Formula, Symmetry, System, Functional, Remark, Result
MnBAsO, No. 26, under an applied pressure of 12 GPa, PBEsol+DMFT, -, highest long-lived on-site d-electron moment in the paramagnetic (PM) phase 3.479 μB; max. d-shell μ_inst 3.648 μB
Ag5Pt4Ni, No. 47, -, PBEsol+DMFT, -, highest long-lived on-site d-electron moment in the paramagnetic (PM) phase 0.721 μB; max. d-shell μ_inst 1.031 μB
inverse trirutile WV2O6, -, -, PBEsol+DMFT, -, highest long-lived on-site d-electron moment in the paramagnetic (PM) phase 1.908 μB; max. d-shell μ_inst 2.153 μB
Li3VTe4, P-43m, -, PBEsol+DMFT, -, highest long-lived on-site d-electron moment in the paramagnetic (PM) phase 0.000 μB; max. d-shell μ_inst 1.780 μB
K2TlVSe4, No. 121, +1% uniaxial strain parallel to [001], PBEsol+DMFT, -, highest long-lived on-site d-electron moment in the paramagnetic (PM) phase 0.000 μB; max. d-shell μ_inst 1.737 μB
PdNiCu, I4mm, "(110) surface, 5.6 Å film", PBEsol+DMFT, -, highest long-lived on-site d-electron moment in the paramagnetic (PM) phase 0.885 μB; max. d-shell μ_inst 1.040 μB
Sr2Ag2CoO2Se2, No. 139, -, PBEsol+DMFT, -, highest long-lived on-site d-electron moment in the paramagnetic (PM) phase 2.701 μB; max. d-shell μ_inst 2.752 μB
TaCo5Al4, No. 123, -, PBEsol+DMFT, -, highest long-lived on-site d-electron moment in the paramagnetic (PM) phase 0.141 μB; max. d-shell μ_inst 1.391 μB; quasiparticle mass enhancement 1/Z 1.318
CaMn2P2, I4/mmm, -1% biaxial strain in the (001) plane, PBEsol+DMFT, -, highest long-lived on-site d-electron moment in the paramagnetic (PM) phase 1.048 μB; max. d-shell μ_inst 2.128 μB; quasiparticle mass enhancement 1/Z 2.459
CaFe2C2, No. 70, -, PBEsol+DMFT, -, highest long-lived on-site d-electron moment in the paramagnetic (PM) phase 0.136 μB; max. d-shell μ_inst 1.675 μB; quasiparticle mass enhancement 1/Z 1.231
FeAl2, No. 69, -, PBEsol+DMFT, -, highest long-lived on-site d-electron moment in the paramagnetic (PM) phase 0.611 μB; max. d-shell μ_inst 1.732 μB; quasiparticle mass enhancement 1/Z 1.911
Fe2Pt3Pd7, No. 12, -, PBEsol+DMFT, -, highest long-lived on-site d-electron moment in the paramagnetic (PM) phase 3.011 μB; max. d-shell μ_inst 3.125 μB
Ta2NbW13, No. 38, -, PBEsol+DMFT, -, highest long-lived on-site d-electron moment in the paramagnetic (PM) phase 0.040 μB; max. d-shell μ_inst 1.698 μB; quasiparticle mass enhancement 1/Z 1.006
NbZn2Ga, P4/mmm, -, PBEsol+DMFT, -, highest long-lived on-site d-electron moment in the paramagnetic (PM) phase 0.000 μB; max. d-shell μ_inst 1.724 μB; quasiparticle mass enhancement 1/Z 1.083
Ta4Pd, No. 87, -, PBEsol+DMFT, -, highest long-lived on-site d-electron moment in the paramagnetic (PM) phase 0.037 μB; max. d-shell μ_inst 0.861 μB; quasiparticle mass enhancement 1/Z 1.006
Zr2IrNiGe4, Pm, -, PBEsol+DMFT, -, highest long-lived on-site d-electron moment in the paramagnetic (PM) phase 0.034 μB; max. d-shell μ_inst 1.009 μB; quasiparticle mass enhancement 1/Z 1.026
Ti6Al2C(111), No. 225, d_slab = 14.1 Å, PBEsol+DMFT, -, highest long-lived on-site d-electron moment in the paramagnetic (PM) phase 0.334 μB; max. d-shell μ_inst 1.644 μB
Mn2W3Sn, No. 65, -, PBEsol+DMFT, -, highest long-lived on-site d-electron moment in the paramagnetic (PM) phase 2.281 μB; max. d-shell μ_inst 2.888 μB
Au3CoNi2O6, No. 12, -, PBEsol+DMFT, not the ground state, highest long-lived on-site d-electron moment in the paramagnetic (PM) phase 1.751 μB; max. d-shell μ_inst 1.825 μB
Fe3Pt2Ni(110), No. 123, d_slab = 5.6 Å, PBEsol+DMFT, -, highest long-lived on-site d-electron moment in the paramagnetic (PM) phase 2.846 μB; max. d-shell μ_inst 2.984 μB
WV2C2Si, P63/mmc, -, PBEsol+DMFT, -, highest long-lived on-site d-electron moment in the paramagnetic (PM) phase 0.240 μB; max. d-shell μ_inst 1.804 μB; quasiparticle mass enhancement 1/Z 1.205
PdZrMoSe6, P3m1, -, PBEsol+DMFT, -, highest long-lived on-site d-electron moment in the paramagnetic (PM) phase 0.445 μB; max. d-shell μ_inst 1.948 μB; quasiparticle mass enhancement 1/Z 1.268
V2FeIr9, P4/mmm, -, PBEsol+DMFT, not the ground state, highest long-lived on-site d-electron moment in the paramagnetic (PM) phase 2.135 μB; max. d-shell μ_inst 2.546 μB
Y3Rh2Au3, P-62m, "(10-10) surface, 6.2 Å film", PBEsol+DMFT, -, highest long-lived on-site d-electron moment in the paramagnetic (PM) phase 0.044 μB; max. d-shell μ_inst 1.150 μB; quasiparticle mass enhancement 1/Z 1.030